DFT results

formula  space group  functional  remark  surface energy σ [J/m2]
AlYO (102) surface  P4/nmm  r²SCAN  perhaps lowered by a distortion  0.90